CaRuIn$_4$ [No. 63] by r2SCAN -> hyperbolic bandwidth 0.00 eV, mean imaginary dielectric constant ε₂ due to interband transitions at wavelengths of 800 to 2500 nm 45
Mg$_2$Zn$_3$ [No. 64] by r2SCAN -> hyperbolic bandwidth 0.00 eV, mean imaginary dielectric constant ε₂ due to interband transitions at wavelengths of 800 to 2500 nm 64
ScAu$_5$Zn$_6$ [No. 71] by r2SCAN -> hyperbolic bandwidth 0.00 eV, mean imaginary dielectric constant ε₂ due to interband transitions at wavelengths of 800 to 2500 nm 57
Ta2WMo3 [Cmmm] by r2SCAN -> hyperbolic bandwidth 0.00 eV, mean imaginary dielectric constant ε₂ due to interband transitions at wavelengths of 800 to 2500 nm 30
Ho$_2$Ni$_2$Al [No. 71] by r2SCAN -> hyperbolic bandwidth 0.00 eV, mean imaginary dielectric constant ε₂ due to interband transitions at wavelengths of 800 to 2500 nm 38
V$_5$Ir [No. 65] by r2SCAN -> hyperbolic bandwidth 0.00 eV, mean imaginary dielectric constant ε₂ due to interband transitions at wavelengths of 800 to 2500 nm 47
LaPtAlGe$_2$ [No. 107] by r2SCAN -> hyperbolic bandwidth 0.00 eV, mean imaginary dielectric constant ε₂ due to interband transitions at wavelengths of 800 to 2500 nm 24
PdGaSb [No. 131] by r2SCAN -> hyperbolic bandwidth 0.00 eV, mean imaginary dielectric constant ε₂ due to interband transitions at wavelengths of 800 to 2500 nm 32
Sr$_2$Pt$_3$Zn$_4$In [No. 115] by r2SCAN -> hyperbolic bandwidth 0.00 eV, mean imaginary dielectric constant ε₂ due to interband transitions at wavelengths of 800 to 2500 nm 41
Y$_5$PdAu$_4$ [No. 123] by r2SCAN -> hyperbolic bandwidth 0.00 eV, mean imaginary dielectric constant ε₂ due to interband transitions at wavelengths of 800 to 2500 nm 27
CaPdAl$_2$ [No. 63] by r2SCAN -> hyperbolic bandwidth 0.00 eV, mean imaginary dielectric constant ε₂ due to interband transitions at wavelengths of 800 to 2500 nm 30
NbMnB$_4$ [No. 191] by r2SCAN -> hyperbolic bandwidth 0.00 eV, mean imaginary dielectric constant ε₂ due to interband transitions at wavelengths of 800 to 2500 nm 24
Y$_6$Si$_2$AsSe$_3$ [No. 12] by r2SCAN -> hyperbolic bandwidth 0.00 eV, mean imaginary dielectric constant ε₂ due to interband transitions at wavelengths of 800 to 2500 nm 4.4
Ni$_2$PtAl [No. 123] by r2SCAN -> hyperbolic bandwidth 0.00 eV, mean imaginary dielectric constant ε₂ due to interband transitions at wavelengths of 800 to 2500 nm 41
Sc$_3$MgGa$_{12}$ [No. 123] by r2SCAN -> hyperbolic bandwidth 0.00 eV, mean imaginary dielectric constant ε₂ due to interband transitions at wavelengths of 800 to 2500 nm 52
Ta$_2$NbCr [No. 123] by r2SCAN -> hyperbolic bandwidth 0.00 eV, mean imaginary dielectric constant ε₂ due to interband transitions at wavelengths of 800 to 2500 nm 34
Sc5In2Si2 [Cmce] by r2SCAN -> hyperbolic bandwidth 0.00 eV, mean imaginary dielectric constant ε₂ due to interband transitions at wavelengths of 800 to 2500 nm 32
Ga4Sn [C2/m] by r2SCAN -> hyperbolic bandwidth 0.00 eV, mean imaginary dielectric constant ε₂ due to interband transitions at wavelengths of 800 to 2500 nm 84
Sc$_2$Ga$_5$Al [No. 55] by r2SCAN -> hyperbolic bandwidth 0.00 eV, mean imaginary dielectric constant ε₂ due to interband transitions at wavelengths of 800 to 2500 nm 21
Pd$_3$Cu$_2$Si [No. 65] by r2SCAN -> hyperbolic bandwidth 0.00 eV, mean imaginary dielectric constant ε₂ due to interband transitions at wavelengths of 800 to 2500 nm 25
Sc$_2$AgS [No. 63] by r2SCAN -> hyperbolic bandwidth 0.00 eV, mean imaginary dielectric constant ε₂ due to interband transitions at wavelengths of 800 to 2500 nm 31
MgZnIn$_2$ [No. 123] by r2SCAN -> hyperbolic bandwidth 0.00 eV, mean imaginary dielectric constant ε₂ due to interband transitions at wavelengths of 800 to 2500 nm 51
La$_2$YRh$_9$ [No. 166] by r2SCAN -> hyperbolic bandwidth 0.00 eV, mean imaginary dielectric constant ε₂ due to interband transitions at wavelengths of 800 to 2500 nm 54
Mg$_3$CuZn$_2$ [No. 63] by r2SCAN -> hyperbolic bandwidth 0.00 eV, mean imaginary dielectric constant ε₂ due to interband transitions at wavelengths of 800 to 2500 nm 72
Y$_5$Sc$_4$Rh$_4$ [No. 87] by r2SCAN -> hyperbolic bandwidth 0.00 eV, mean imaginary dielectric constant ε₂ due to interband transitions at wavelengths of 800 to 2500 nm 37
Ag4BiP10 [R3m] by r2SCAN -> hyperbolic bandwidth 0.00 eV, mean imaginary dielectric constant ε₂ due to interband transitions at wavelengths of 800 to 2500 nm 7.6
Sc$_3$Pt$_2$Au [No. 123] by r2SCAN -> hyperbolic bandwidth 0.00 eV, mean imaginary dielectric constant ε₂ due to interband transitions at wavelengths of 800 to 2500 nm 16
SrCaZn3 [Cmcm] by r2SCAN -> hyperbolic bandwidth 0.00 eV, mean imaginary dielectric constant ε₂ due to interband transitions at wavelengths of 800 to 2500 nm 29
YIr2Al4 [Pnma] by r2SCAN -> hyperbolic bandwidth 0.00 eV, mean imaginary dielectric constant ε₂ due to interband transitions at wavelengths of 800 to 2500 nm 45
Nb$_{14}$WPd [No. 65] by r2SCAN -> hyperbolic bandwidth 0.00 eV, mean imaginary dielectric constant ε₂ due to interband transitions at wavelengths of 800 to 2500 nm 56
TlAmS$_2$ [No. 166] by r²SCAN+rVV10 -> hyperbolic bandwidth 0.11 eV, mean imaginary dielectric constant ε₂ due to interband transitions at wavelengths of 800 to 2500 nm 2.8
HfZr2Ir2CuAl3 [Amm2] by r2SCAN -> hyperbolic bandwidth 0.38 eV, mean imaginary dielectric constant ε₂ due to interband transitions at wavelengths of 800 to 2500 nm 34